Calculated properties

LaNaRb2Sb2 (P-4m2, #115) by DFT (r2SCAN) => magnetic moment 0.00 μB per formula unit
PbGeF8 (R-3) by DFT (r2SCAN) => magnetic moment 0.00 μB per formula unit
Y5C3As (Pbam, #55) by DFT (r2SCAN) => total spin moment per formula unit 0.00 μB
PbZnCa (P3m1, #156) by DFT (r2SCAN) => net moment 0.00 μB per formula unit
Bi2Ag3Cs3 (C2/m, #12) by DFT (r2SCAN) => magnetic moment 0.00 μB/formula unit
SnSrRb2O4 (I-4, #82) by hybrid DFT (HSE06) => magnetic moment 0.00 μB per formula unit
rock-salt BaSe (Fm-3m) by DFT (r2SCAN) => magnetic moment 0.00 μB/formula unit
Pr5CaC2Br9 (Cm, #8) by DFT (r2SCAN) (remark: 4f moments left out) => total magnetic moment 0.00 μB/formula unit
NiMg2P2 (Immm, #71) by r2SCAN+rVV10 => net moment 0.00 μB per formula unit
Rb2PtHg (P-3m1) by DFT (r2SCAN) => magnetic moment per formula unit 0.00 μB
InGa5B2O12 (Pmn21) by DFT (r2SCAN) => total spin moment 0.00 μB/formula unit
ZnAgAs (F-43m, #216) by r2SCAN+rVV10 => magnetic moment 0.00 μB per formula unit
VTiGe (P-62m, #189) by mBEEF => magnetic moment 1.54 μB/formula unit
CrTe5 (Cmcm, #63) by hybrid DFT (HSE06) (remark: another spin order may be lower) => net moment 2.09 μB/formula unit
Mn2ScB (Cmcm, #63) by DFT (r2SCAN) => total magnetic moment per formula unit 0.00 μB
CaCN3H3 (P-6, #174) by r2SCAN+rVV10 => net moment 0.00 μB/formula unit
Bi3Rh (Pnma, #62) by r2SCAN+D4 => magnetic moment 0.00 μB/formula unit
TiSTe (P-6m2) by rVV10 => net moment 0.08 μB/formula unit
A15 Nb3Sn (Pm-3n) by DFT (r2SCAN) (remark: the magnetic order is undecided) => net moment per formula unit 0.5 μB
LiAgHgI4 (I-4) by r2SCAN+rVV10 => total magnetic moment 0.00 μB per formula unit
Ti2VHfO8 (Cmmm, #65) by DFT-PBEsol (remark: another spin order may be lower) => magnetic moment per formula unit 1.00 μB
Ta2CaF12 (P2/m, #10) by r2SCAN+rVV10 => net moment 0.00 μB/formula unit
MnSn2O4 (Fmmm, #69) by DFT-PBEsol => magnetic moment per formula unit 0.00 μB
PbCsBr2Cl (P4/mmm, #123) by r2SCAN+rVV10 => net moment 0.00 μB per formula unit